First-principles data

[r2SCAN+rVV10] As2TeS2 [P2_1/c, monoclinic]: cell volume V (Z = 4) = 532.6 Å³
[DFT (r2SCAN)] Y5La4 [I4/mmm, tetragonal]: volume of the unit cell (Z = 2) = 646.2 Å³, volume per atom = 35.90 Å³
[DFT (r2SCAN)] BiTaNa2O6 [R3, rhombohedral]: unit cell volume (hexagonal axes, 30 atoms) = 371.5 Å³
[MACE-MPA-0 (machine-learned potential)] Co2RuSi6 [Immm] (remark: doubtful: it relaxed to a cell whose proportions differ from the given one's by over 8%): cell volume V (18 atoms) = 244.5 Å³, volume per atom = 13.58 Å³
[DFT (LDA)] CdInBiTe [R3m]: cell volume (hexagonal axes, 12 atoms) = 414.4 Å³, volume per atom = 34.53 Å³
[DFT (r2SCAN)] CaBr2 [Fm-3m]: cell volume V = 363.1 Å³, number of formula units Z = 4
[revTPSS] ScSI [Pmmn, orthorhombic]: unit cell volume (Z = 2) = 219.7 Å³
[DFT (r2SCAN)] V4Ru5Si [P4/mmm]: volume of the conventional unit cell (10 atoms) = 132.1 Å³
[PET-OMat-S (machine-learned potential)] In4Al3NAs6 [R3m]: volume of the unit cell (hexagonal axes) = 1046 Å³, number of formula units Z = 3
[AM05] Sc2PN [P4/mmm, tetragonal]: volume of the unit cell (4 atoms) = 59.23 Å³
[SevenNet-l3i5 (machine-learned potential)] ZnKAs [P6_3/mmc, hexagonal]: unit-cell volume = 165.2 Å³, number of formula units Z = 2
[hybrid DFT (HSE06)] chalcopyrite zinc silicon diarsenide: cell volume V (16 atoms) = 346.6 Å³